formula, symmetry, system, functional, remark, result
Ta2HfUC4, "R3m, rhombohedral", -, r2SCAN, -, rigidity modulus 174 GPa; elastic modulus 423 GPa
NiCuO3, "Imm2, orthorhombic", -, r2SCAN, -, D_calc 6.28 g/cc; atomisation energy per atom 4.17 eV per atom; total density of states (TDOS) at EF 0.321 per eV per atom
Mg3MnRh4, Pmmm, -, r2SCAN, -, Mn-site Vzz -0.54 ×10²¹ V/m²; (Vxx − Vyy)/Vzz at the Mn site 0.17; absolute value of the nuclear quadrupole coupling constant of manganese 4.29 MHz; frequency of the uppermost Mn NQR line 1.28 MHz
Cu2Ga2Al, P-3m1, -, PBEsol, -, lowest zone-center optical phonon frequency (negative if imaginary) 90.78 cm⁻¹
Sr2Au3In2, Cmcm, -, r2SCAN, -, unscreened Drude plasma frequency ħω_p 3.54 eV; smallest principal value of unscreened ħω_p 3.13 eV; lowest bulk plasmon energy 10.14 eV; localised surface plasmon Q factor (−ε1/ε2) for 633 nm light 0.39; solar absorptance αs (opaque) 39 %; T_lum (film thickness 10 nm) 33 %
ZrCu5 on SiGe(001), -, -, r2SCAN with HSE06 band edges, this method failed its lab check, electron injection barrier 0.37 eV; hole injection barrier 0.66 eV
(107)-oriented Ni3YP3 surface, "I4/mmm, tetragonal", no spin, PBEsol, -, work function φ 4.2 eV
Ga2InIr5Y2, "P4/mbm, tetragonal", -, r2SCAN, -, V/N 17 Å^3/atom
NbMo3, "Cmcm, orthorhombic", on the lattice of Ta3Nb, PBEsol, -, density of states within about 0.2 eV of the Fermi energy 0.517 states/eV per atom
Al3V4, "I4/mmm, tetragonal", -, r2SCAN, -, "plasma frequency along the a axis 4.7 eV; ħω_p,c 1.9 eV"
Ca2Sr3Sb3, "P6_3/mcm, hexagonal", -, r2SCAN+rVV10, -, rigidity modulus 26.1 GPa; elastic modulus 63.4 GPa; negative ratio of transverse to axial strain 0.21; D_calc 4.37 g/cc; bulk modulus B 35.7 GPa; universal anisotropy 0.31
CsCd2InBr8, P-1, -, r2SCAN+rVV10, -, In-site Vzz 8.59 ×10²¹ V/m²; (Vxx − Vyy)/Vzz at the In site 0.52; absolute value of the nuclear quadrupole coupling constant of indium 160 MHz; frequency of the uppermost In NQR line 26.1 MHz
Al4Sr10Si6O, "Immm, orthorhombic", -, r2SCAN, -, rigidity modulus 32 GPa; elastic modulus 78 GPa
PtSnHfSe6, "R3, rhombohedral", at 3 GPa, HSE12s, -, calculated VBM–CBM gap 0.9 eV
CeCoOs, Imma, -, r2SCAN, -, number of 5d electrons per cerium atom in filled states 2.6; mean energy of the filled cerium 5d states measured from the Fermi level -2.80 eV; number of 4f electrons per cerium atom in filled states 1.1; mean energy of the filled cerium 4f states measured from the Fermi level -1.02 eV; number of 3d electrons per cobalt atom in filled states 7.7; mean energy of the filled cobalt 3d states measured from the Fermi level -2.25 eV
Bi4Ag3Y3, "I-43d, cubic", -, r2SCAN+rVV10, -, bulk modulus 71 GPa